crystal & symmetry & method & average distance from As to its 4 nearest neighbors [angstrom] \\
\hline
InGa3As4 & No. 6 & DFT-r2SCAN & 2.504 \\